{"formula": "AlB3As4", "sg": "Imm2", "xc": "PBE+D3(BJ)", "volume of the unit cell [Å³]": 303.2, "number of atoms in the cell": 16}
{"formula": "K2CsSbO4", "sg": "I-4", "xc": "r²SCAN+D3(BJ)", "volume of the unit cell [Å³]": 352.2, "number of formula units Z": 2}
{"formula": "orthorhombic Fe2Co3Ni3", "sg": "Pmmm", "xc": "MEAM (force field)", "volume of the unit cell [Å³]": 89.88, "number of atoms in the cell": 8}
{"formula": "monoclinic Zn24NbV15O64", "sg": "Cm", "xc": "r²SCAN", "volume of the unit cell [Å³]": 2317, "number of formula units Z": 2}